DFT results

Within DFT (r2SCAN), the (100) face of Cu5Mg (F-43m, cubic) is found to have a work function of 4.5 eV.

ordered Au2Ga0.5Al0.5 (P21/c, monoclinic) was studied in DFT (r2SCAN), where its electrons per atom (filled shells, Au 5d) equals 9.7, its band centre from the Fermi level (filled shells, Au 5d) equals -4.89 eV, its electrons per atom (filled shells, Ga 4s) equals 1.4, its band centre from the Fermi level (filled shells, Ga 4s) equals -6.72 eV, its electrons per atom (filled shells, Ga 4p) equals 2.4 and its band centre from the Fermi level (filled shells, Ga 4p) equals -4.13 eV.

Mg2Y3La (P4/mmm, tetragonal) was studied in DFT (r2SCAN), where its log moment slope with log volume equals 2.58 and its hydrostatic bulk modulus equals 36.5 GPa.

Within DFT (r2SCAN), GaAu3La2 (Pmm2, orthorhombic) is found to have an elastic constant (C11) of 81.7 GPa, an elastic constant (C12) of 55.7 GPa, an elastic constant (C13) of 57.2 GPa, an elastic constant (C22) of 155 GPa, an elastic constant (C23) of 91.9 GPa and an elastic constant (C33) of 149 GPa.

Within r²SCAN shifted to the HSE06 gap with spin–orbit coupling, KBiMgF6 (P-31c) is found to have an onset of direct absorption at 1 per μm of 5.54 eV, a calculated onset above band gap of 0.17 eV, an onset of direct absorption at 10 per μm of 5.54 eV, a direct absorption at 589 nm of 0.00 per μm and an efficiency of an ideal solar cell 0.5 μm thick by direct absorption of 0.0 %.

Holes in AgIn2SbTe2 (Cmc21) was studied in r²SCAN with spin–orbit coupling (remark: The undoped crystal's own electrons and holes change the coefficient by 10 μV/K or more up to 10¹⁸ per cm³ at 300 K, up to 10¹⁹ at 600 K and up to 10²⁰ at 900 K, and the second set's often at heavier doping and lower temperature too. Those values, of which some even have their sign reversed, hang on the gap, and on giving electrons and holes the same relaxation time. r2SCAN usually makes a gap too narrow. HSE06 gives these bands a gap of 0.35 eV), where its Seebeck coefficient at 600 K (doping 1e+18 per cm³) equals -73 μV/K, its Seebeck coefficient at 600 K (doping 1e+19 per cm³) equals 231 μV/K, its Seebeck coefficient at 600 K (doping 1e+20 per cm³) equals 177 μV/K and its Seebeck coefficient at 600 K (doping 1e+21 per cm³) equals 52 μV/K.

Within hybrid DFT (HSE06), Cs2SHCl (P4/nmm, tetragonal) is found to have a calculated band gap of 5.0 eV.

Within r²SCAN+rVV10, Al2Si8C9O (P3m1, trigonal) is found to have a volume of 10 Å³/atom.

Within r²SCAN+rVV10, C10H8Br2N2Zn (P-1, triclinic) is found to have a formation energy of -0.1 eV/atom.

Within r²SCAN with HSE06's shift, glassy Te-Ge-Sb-Se (23 at.% Ge, 12 at.% Sb and 9 at.% Se, balance Te) (remark: a learned potential made the glass) is found to have a refractive index at 1550 nm of 4.259.

Within DFT (r2SCAN), Zr8C3ON3 (R-3m) is found to have an interband ε2 (3 eV) of 7.1 and an interband ε2 (5 eV) of 7.2.

BaZn3B2O6F2 (P-3, trigonal) (T = 300 K) was studied in DFT (r2SCAN), where its lattice thermal conductivity within one 100 nm grain (a) equals 2.0 W/(m K), its lattice thermal conductivity within one 100 nm grain (b) equals 2.0 W/(m K) and its lattice thermal conductivity within one 100 nm grain (c) equals 1.3 W/(m K).

PbMn4Sr2Ge3 (Amm2, orthorhombic) was studied in DFT (PBEsol), where its longitudinal speed of sound in a polycrystal equals 4.272 km/s, its transverse speed of sound in a polycrystal equals 2.454 km/s and its elastic Debye temperature equals 302.8 K.

Within DFT (r2SCAN), TiWN2 (I41/amd) is found to have a density of 11.02 g/cm³, a mean distance to the nearest neighbour of 2.119 Å, a lattice constant a of 4.281 Å, a lattice constant c of 8.541 Å and a mean distance from the W site to its 6 nearest neighbours of 2.146 Å.

VRbF4 (C2/c, monoclinic) was studied in r²SCAN+U, where its net magnetic moment equals 0.3 μB/atom.

Within r²SCAN with spin–orbit coupling, electrons in Ba2LaAg5Se6 (C2/m) is found to have a Seebeck coefficient at 300 K (doping 1e+18 per cm³) of -503 μV/K, a Seebeck coefficient at 300 K (doping 1e+19 per cm³) of -306 μV/K, a Seebeck coefficient at 300 K (doping 1e+20 per cm³) of -119 μV/K and a Seebeck coefficient at 300 K (doping 1e+21 per cm³) of -17 μV/K.

Within r²SCAN+rVV10, amorphous Si74H20N6 at 2.265 g/cm³ (remark: a learned potential made the glass) is found to have a Cahill-Pohl minimum thermal conductivity at 300 K of 1.1 W/(m K), a Cahill-Pohl minimum thermal conductivity at high temperature of 1.4 W/(m K), a longitudinal speed of sound of 7.30 km/s and a transverse speed of sound of 4.10 km/s.

Within DFT (r2SCAN), the 99Ru Mössbauer spectrum of NaBa3RuO6 (R-3c) is found to have an isomer shift against Ru metal (Ru) of 0.03 mm/s, a quadrupole coupling (Ru) of -0.04 mm/s, a field gradient Vzz (Ru) of -0.46 ×10²¹ V/m² and a field gradient's asymmetry (Ru) of 0.00.

V_Pd in PtPd2MgO6 (Cmmm, orthorhombic) (host decomposition products as atomic reservoirs) was studied in r²SCAN with HSE06 band edges (remark: further charges may be stable), where its formation energy with Fermi level at valence band top (charge -1) equals 4.60 eV, its formation energy with Fermi level at valence band top (charge -2) equals 4.67 eV, its formation energy with Fermi level at valence band top (charge -3) equals 4.98 eV and its formation energy with Fermi level at valence band top (charge -4) equals 5.43 eV.

CuCa5O6 (C2/m, monoclinic) was studied in r²SCAN and HSE06, where its strongest infrared line equals 271 cm-1, its strongest infrared line's intensity equals 2038 km/mol, its total infrared intensity equals 8215 km/mol and its highest polar longitudinal frequency equals 610 cm-1.

CrLiP2O7 (P21, monoclinic) (T = 300 K) was studied in r²SCAN+U, where its median free path (heat carriers) equals 76 nm, its median speed (heat carriers) equals 3.8 km/s and its median lifetime (heat carriers) equals 15 ps.

ScSbO4 (Cmmm, orthorhombic) (using the ScBiO4 cell parameters) was studied in WC, where its calculated smallest direct gap equals 0.922 eV.

Within r²SCAN+rVV10, MAX-phase Ti2GaN (0001) on a cubic Ho2O3 (100) substrate (remark: this method failed a lab check: work of separation) is found to have a work of separation of 1.91 J/m².

Au4In3 (I4/mmm) was studied in DFT (r2SCAN), where its absorption of a small sphere in water (400 to 700 nm) equals 11 μm²/μm³ and its absorption of a small sphere in water (700 to 1350 nm) equals 2.5 μm²/μm³.

Sn2CrF11 (Iba2, orthorhombic) was studied in r²SCAN+U, where its electron mass (along b) equals 2.2 m_e, its electron mass (along c) equals 7.4 m_e and its electron mass (along a) equals 7.6 m_e.

Within DFT (r2SCAN), Mg4ScCa3 (P4/mmm, tetragonal) is found to have a reflectance (450 nm) of 53 %, a reflectance (550 nm) of 54 %, a reflectance (633 nm) of 57 % and a reflectance (650 nm) of 58 %.

GaCeBa2S5 (Cmc21, orthorhombic) was studied in r²SCAN+rVV10, where its volume equals 27 Å³/atom.

ordered Hg0.5Zn0.5Te (P-4m2, tetragonal) (-3% equibiaxial strain in (001)) was studied in evGW@r²SCAN, where its calculated band gap equals 0.9 eV.

Within hybrid DFT (HSE06), the C_O–Mg_Zr complex in monoclinic ZrO2 is found to have a metastable transition level above valence band (-2/-3) of 3.98 eV, a metastable transition level below conduction band (-2/-3) of 1.23 eV, a metastable transition level above valence band (-3/-4) of 3.47 eV and a metastable transition level below conduction band (-3/-4) of 1.74 eV.

Within r²SCAN+rVV10, Np2URb3S6 (C2/m, monoclinic) is found to have an electrons per atom (filled shells, Rb 4p) of 6.0, a band centre from the valence band top (filled shells, Rb 4p) of -12.33 eV, an electrons per atom (filled shells, U 6d) of 2.0, an electrons per atom (filled shells, U 5f) of 3.1, a band centre from the valence band top (filled shells, U 5f) of -0.45 eV and an electrons per atom (filled shells, Np 6d) of 1.9.

Within DFT (r2SCAN), Ba4Fe3S6F4 (Pnma) is found to have an electron mass (along a) of 18 m_e.

H_i in MgBaO2 (Cmcm, orthorhombic) (in the growth limit that most favours this defect) was studied in r²SCAN with HSE06 band edges, where its formation energy with Fermi level at valence band top (charge +1) equals -1.58 eV, its formation energy with Fermi level at valence band top (charge 0) equals 2.82 eV and its formation energy with Fermi level at valence band top (charge -1) equals 5.47 eV.